Computed values

Within a learned potential, quasi-harmonic to first order, at constant pressure, without any electrons' part, on a structure that the potential relaxed and DFT didn't, AlCu2BS4 [I-4] is found to have a C_p at 300 K (MLIP) of 164.8 J/(mol K). MoB3 [R-3m] was studied in a learned potential, quasi-harmonic to first order, at constant pressure, without any electrons' part, on a structure that the potential relaxed and DFT didn't, where its C_p at 300 K (MLIP) equals 58.8 J/(mol K). PON [I4_1/a] was studied in a learned potential, quasi-harmonic to first order, at constant pressure, without any electrons' part, on a structure that the potential relaxed and DFT didn't, where its C_p at 300 K (MLIP) equals 40.8 J/(mol K). Cs2CaCdF6 [Fm-3m] was studied in a learned potential, quasi-harmonic to first order, at constant pressure, on a structure that the potential relaxed and DFT didn't, where its C_p at 300 K (MLIP) equals 232 J/(mol K).